{"formula": "CdZnS2", "sg": "No. 33", "xc": "DFT-r2SCAN", "energy of formation [eV/atom]": -0.89}
{"formula": "Ta2CoIrSn2", "sg": "No. 6", "xc": "DFT-r2SCAN", "elastic constant (C11) [GPa]": 300, "elastic constant (C12) [GPa]": 131, "elastic constant (C13) [GPa]": 131, "elastic constant (C22) [GPa]": 296, "elastic constant (C23) [GPa]": 129, "elastic constant (C33) [GPa]": 301}
{"formula": "Mg3ZnO4", "sg": "No. 215", "xc": "MS2", "remark": "doubtful: it includes the strain energy of another functional's geometry", "energy of formation [eV/atom]": -2.32}
{"formula": "K2Sb4S7", "sg": "No. 15", "xc": "DFT-r2SCAN", "bulk modulus [GPa]": 19}
{"formula": "Sc2Ni", "sg": "No. 62", "xc": "DFT-r2SCAN", "reflectance (450 nm) [%]": 45, "reflectance (550 nm) [%]": 49, "reflectance (633 nm) [%]": 51, "reflectance (650 nm) [%]": 51}
{"formula": "GaTi4S8", "sg": "F-43m", "xc": "DFT-r2SCAN", "largest atomic moment [μB]": 0.47, "magnetisation [T]": 0.00, "size of the spin polarisation at Fermi level [%]": 0.00, "lead of parallel spins over the best other order [meV per magnetic atom]": -13}
{"formula": "Cd2Hg2ZnSe5", "sg": "No. 8", "case": "+0.75% biaxial strain parallel to (001)", "xc": "DFT-PBEsol", "lowest optical phonon at the zone centre (negative if imaginary) [cm⁻¹]": 23.58}
{"formula": "CuAlSnSe4", "sg": "No. 82", "case": "Sb_{Sn} defect", "xc": "DFT-HSE06", "transition level above valence band (+1/0) [eV]": 0.83, "transition level below conduction band (+1/0) [eV]": 0.76, "transition level above valence band (0/-1) [eV]": 1.03, "transition level below conduction band (0/-1) [eV]": 0.55}
{"formula": "Ba3CaRu2O9", "sg": "No. 164", "xc": "DFT-r2SCAN", "thermal expansion at 300 K (a) [ppm/K]": 10.3, "thermal expansion at 300 K (b) [ppm/K]": 10.3, "thermal expansion at 300 K (c) [ppm/K]": 10.3}
{"formula": "AuSi", "sg": "No. 12", "xc": "DFT-r2SCAN", "states at the Fermi level [per eV per atom]": 0.079}
{"formula": "SrSi7P10", "sg": "No. 1", "xc": "DFT-r2SCAN", "remark": "signs depend on the cell's orientation", "Pockels coefficient (r33) [pm/V]": 1.70, "Pockels coefficient (r23) [pm/V]": -1.50, "Pockels coefficient (r42) [pm/V]": -1.44, "Pockels coefficient (r12) [pm/V]": 1.11, "Pockels coefficient (r63) [pm/V]": 0.98, "Pockels coefficient (r22) [pm/V]": 0.89}
{"formula": "Heusler TiRu2Sn", "xc": "DFT-HSE06", "calculated smallest direct gap [eV]": 0.718}
{"formula": "BaV4O9(100) surface", "sg": "No. 13", "case": "terminated by half a layer of Ba over O, from the bulk band edges", "xc": "DFT-HSE06", "surface electron affinity [eV]": 1.97}
{"formula": "glassy Si12.5Al10.9B7.8Zn7.8O60.9", "xc": "r2SCAN+rVV10", "remark": "a learned potential made the glass", "mean Born charge (Al) [e]": 2.73, "mean Born charge (B) [e]": 2.20, "mean Born charge (O) [e]": -1.68, "mean Born charge (Si) [e]": 3.15, "mean Born charge (Zn) [e]": 2.02}
{"formula": "Ga contact to CdSe(10-10)", "xc": "DFT-r2SCAN", "interface energy [J/m²]": 0.254}
{"formula": "VTe4", "sg": "No. 124", "xc": "r2SCAN+rVV10", "shear modulus [GPa]": 21.5, "Young's modulus [GPa]": 53.7, "Poisson ratio": 0.25, "density [g/cm³]": 6.35, "hydrostatic bulk modulus [GPa]": 35.6, "universal anisotropy index": 2.5}
{"formula": "Ac2Si3O9", "sg": "No. 197", "xc": "DFT-r2SCAN", "density [g/cm³]": 6.80, "energy above competing phases [meV/atom]": 234, "cohesive energy [eV/atom]": 6.48}
{"formula": "AgCuAl", "sg": "Ama2", "xc": "DFT-PBEsol", "volume [Å³/atom]": 14.2}
{"formula": "Cs3(B12H12)Cl(11-20) surface", "sg": "No. 166", "case": "terminated by half a layer of Cs over 2 H, from the bulk band edges", "xc": "DFT-HSE06", "surface electron affinity [eV]": -0.19}
{"formula": "CsCaAs", "sg": "No. 129", "xc": "r2SCAN+rVV10", "mean electron mass [m_e]": 0.56}
{"formula": "Ti8C5(01-12)/InGaAs2(100) [zincblende (110)] interface", "xc": "r2SCAN+rVV10", "remark": "this method failed a lab check: work of separation", "work of separation [J/m²]": 1.96}
{"formula": "HgP2", "sg": "P-3m1", "xc": "r2SCAN + spin-orbit coupling", "r2SCAN gap with the coupling [eV]": 0.19}
{"formula": "Ga(010) on YF3(111) (β-YF3 structure)", "xc": "r2SCAN+rVV10", "spacing [Å]": 1.48}
{"formula": "Yb2Pd3AuSi4", "sg": "No. 115", "xc": "DFT-r2SCAN", "colour CIELAB (L*)": 78, "colour CIELAB (a*)": 3, "colour CIELAB (b*)": 12, "colour CIELAB (C*)": 12}
{"formula": "VWMnCo9", "sg": "No. 160", "xc": "DFT-r2SCAN", "mean Bader charge (V) [e]": 1.05, "mean Bader charge (W) [e]": 0.63, "mean Bader charge (Mn) [e]": 0.63, "mean Bader charge (Co) [e]": -0.26}
{"formula": "Hf3TiSn2C2", "sg": "P3m1", "xc": "DFT-r2SCAN", "mean Bader charge (Hf) [e]": 1.62, "mean Bader charge (Ti) [e]": 1.51, "mean Bader charge (Sn) [e]": -0.96, "mean Bader charge (C) [e]": -2.23}
{"formula": "NaLaCdTe3", "sg": "No. 63", "xc": "r2SCAN+rVV10", "mean Bader charge (Na) [e]": 0.88, "mean Bader charge (La) [e]": 1.73, "mean Bader charge (Cd) [e]": 0.42, "mean Bader charge (Te) [e]": -1.01}
{"formula": "CaBe2P2", "sg": "No. 164", "case": "at T = 600 K", "xc": "DFT-r2SCAN", "median free path (heat carriers) [nm]": 13, "median speed (heat carriers) [km/s]": 3.7, "median lifetime (heat carriers) [ps]": 3.5}
{"formula": "Sc2WO6", "sg": "Pbcn", "xc": "DFT-HSE06", "calculated least direct gap [eV]": 4.40, "calculated band gap with spin-orbit coupling [eV]": 4.34}
{"formula": "Ti6PdPt", "sg": "No. 200", "xc": "PBEsol+DMFT", "largest lasting moment of a d shell in the paramagnet [μB]": 0.227, "largest instantaneous moment of a d shell [μB]": 1.655, "mass enhancement of the quasiparticles": 1.225}
{"formula": "AlB2P2As", "sg": "No. 44", "case": "+1% biaxial strain parallel to (100)", "xc": "DFT-HSE06", "lattice constant a [Å]": 3.402, "lattice constant b [Å]": 3.471, "lattice constant c [Å]": 15.38, "density [g/cm³]": 3.393, "mean distance to the nearest neighbour [Å]": 2.087, "shortest distance from P to its first shell of neighbours [Å]": 2.024}
{"formula": "Mn2Br3Cl", "sg": "No. 12", "xc": "DFT-HSE06", "calculated band gap [eV]": 4.13}